Compound; Symmetry; System; Functional; Remark; Result
BiLaO4; C2/c, #15; substitutional Fe on the Bi site (Fe_Bi); r²SCAN with HSE06 band edges; further charges may be stable; "no. of unpaired e⁻ (charge +2) 1; no. of unpaired e⁻ (charge +1) 2; no. of unpaired e⁻ (charge 0) 3; no. of unpaired e⁻ (charge -1) 4; no. of unpaired e⁻ (charge -3) 4"
spinel ZnIn2O4; Fd-3m; Zn on In's site; r²SCAN with HSE06 band edges; -; "no. of unpaired e⁻ (charge +1) 2; no. of unpaired e⁻ (charge 0) 1; no. of unpaired e⁻ (charge -1) 0.00"
NbSbO4; Pna21, #33; substitutional Ni on the Nb site (Ni_Nb); r²SCAN with HSE06 band edges; further charges may be stable; "no. of unpaired e⁻ (charge -1) 0.00; no. of unpaired e⁻ (charge -3) 2"
Al2MgSe4; R-3m, #166; substitutional Be on the Al site (Be_Al); r²SCAN+rVV10 with HSE06 band edges; further charges may be stable; "no. of unpaired e⁻ (charge 0) 1; no. of unpaired e⁻ (charge -1) 0.00"
BaMo3O10 (barium trimolybdate); P21/c, #14; substitutional Mn on the Mo site (Mn_Mo), on the 4e position, fractional coordinates 0.35, 0.63, 0.41; r²SCAN with HSE06 band edges; further charges may be stable; "no. of unpaired e⁻ (charge +1) 0.00; no. of unpaired e⁻ (charge 0) 1; no. of unpaired e⁻ (charge -1) 2; no. of unpaired e⁻ (charge -2) 3"
α-Al2O3; R-3c; interstitial P; r²SCAN with HSE06 band edges; -; "no. of unpaired e⁻ (charge +5) 0.00; no. of unpaired e⁻ (charge +4) 1; no. of unpaired e⁻ (charge +3) 0.00; no. of unpaired e⁻ (charge +1) 0.00; no. of unpaired e⁻ (charge -1) 0.00; no. of unpaired e⁻ (charge -3) 0.00"
CaCu2S2; P-3m1; interstitial H; r²SCAN with HSE06 band edges; -; "no. of unpaired e⁻ (charge +1) 0.00; no. of unpaired e⁻ (charge 0) 1; no. of unpaired e⁻ (charge -1) 0.00"
ordered AgGa0.5Al0.5S2; I-4, #82; substitutional Mg on the Al site (Mg_Al); r²SCAN with HSE06 band edges; further charges may be stable; "no. of unpaired e⁻ (charge 0) 1; no. of unpaired e⁻ (charge -1) 0.00"
Pt3Mg2O8; C2/m, #12; substitutional C on the O site (C_O), Wyckoff 4i, at 0.1 0 0.36 in direct coordinates; r²SCAN with HSE06 band edges; further charges may be stable; "no. of unpaired e⁻ (charge 0) 0.00; no. of unpaired e⁻ (charge -1) 1"
Al2Si2O7; C2/c; P on Si's site; r²SCAN with HSE06 band edges; -; "no. of unpaired e⁻ (charge +1) 0.00; no. of unpaired e⁻ (charge 0) 1; no. of unpaired e⁻ (charge -1) 0.00"
WO8P2; C2/m, #12; substitutional F on the O site (F_O), Wyckoff 4i, at 0.01 0 0.76 in direct coordinates; r²SCAN+rVV10 with HSE06 band edges; "further charges may be stable; Its formation energy is below zero at every Fermi level, so either the crystal takes up this defect in bulk, or a competing phase that would limit it isn't listed"; "no. of unpaired e⁻ (charge +1) 0.00; no. of unpaired e⁻ (charge 0) 1"
YAG (YAG); Ia-3d, #230; substitutional Mo on the Y site (Mo_Y); r²SCAN with HSE06 band edges; -; "no. of unpaired e⁻ (charge +3) 0.00; no. of unpaired e⁻ (charge +2) 1; no. of unpaired e⁻ (charge +1) 2; no. of unpaired e⁻ (charge -1) 0.00"
RbBS3; P21/c; As on S's site, site 4e at 0.43 0.68 0.67; r²SCAN with HSE06 band edges; -; "no. of unpaired e⁻ (charge +1) 0.00; no. of unpaired e⁻ (charge 0) 1; no. of unpaired e⁻ (charge -1) 0.00"
Rb2NaAl6F21; C2; interstitial F; r²SCAN with HSE06 band edges; By its imaginary polar vibration the perfect crystal would distort at 0 K, and these numbers are for the undistorted form; "no. of unpaired e⁻ (charge +1) 0.00; no. of unpaired e⁻ (charge 0) 1; no. of unpaired e⁻ (charge -1) 0.00"
Ag2SO3 (silver sulfite); P21/c, #14; substitutional Cl on the O site (Cl_O), on the 4e position, fractional coordinates 0.31, 0.69, 0.47; r²SCAN with HSE06 band edges; further charges may be stable; "no. of unpaired e⁻ (charge +1) 0.00; no. of unpaired e⁻ (charge 0) 1; no. of unpaired e⁻ (charge -1) 0.00"
pyrite-type MgTe2; Pa-3; Br on Te's site; r²SCAN+rVV10 with HSE06 band edges; -; "no. of unpaired e⁻ (charge +1) 0.00; no. of unpaired e⁻ (charge 0) 1; no. of unpaired e⁻ (charge -1) 0.00"
Cu3VSe4; P-43m; interstitial Se; r²SCAN with HSE06 band edges; -; "no. of unpaired e⁻ (charge +2) 0.00; no. of unpaired e⁻ (charge 0) 0.00; no. of unpaired e⁻ (charge -1) 1"
HgIn4P4S; R3m; Eu on Hg's site; r²SCAN+rVV10 with HSE06 band edges; -; no. of unpaired e⁻ (charge 0) 7
Zr(PO4)F; C2/c; Nb on Zr's site; r²SCAN with HSE06 band edges; -; "no. of unpaired e⁻ (charge +1) 0.00; no. of unpaired e⁻ (charge 0) 1; no. of unpaired e⁻ (charge -1) 2"
Cu10Te4S13; Cm, #8; native Cu interstitial (Cu_i); r²SCAN with HSE06 band edges; -; "no. of unpaired e⁻ (charge +1) 0.00; no. of unpaired e⁻ (charge 0) 1; no. of unpaired e⁻ (charge -1) 0.00"
BaSbO4B; Pnma, #62; substitutional N on the O site (N_O), on the 8d position, fractional coordinates 0.21, 0.51, 0.39; r²SCAN with HSE06 band edges; -; "no. of unpaired e⁻ (charge +1) 0.00; no. of unpaired e⁻ (charge 0) 1; no. of unpaired e⁻ (charge -1) 0.00"
orthorhombic barium titanate; -; O-site vacancy (V_O), on the 4e position, fractional coordinates 0.5, 0.24, 0.27; r²SCAN with HSE06 band edges; "further charges may be stable; By its imaginary polar vibration the perfect crystal would distort at 0 K, and these numbers are for the undistorted form"; "no. of unpaired e⁻ (charge +2) 0.00; no. of unpaired e⁻ (charge +1) 1"
Hf3O3N2; Cmcm; O vacancy, site 8f at 0 0.04 0.12; r²SCAN with HSE06 band edges; further charges may be stable; "no. of unpaired e⁻ (charge +2) 0.00; no. of unpaired e⁻ (charge +1) 1; no. of unpaired e⁻ (charge 0) 0.00; no. of unpaired e⁻ (charge -1) 1; no. of unpaired e⁻ (charge -2) 0.00"
MgSrSbF; P4/nmm, #129; F-site vacancy (V_F); r²SCAN with HSE06 band edges; -; "no. of unpaired e⁻ (charge +1) 0.00; no. of unpaired e⁻ (charge 0) 1"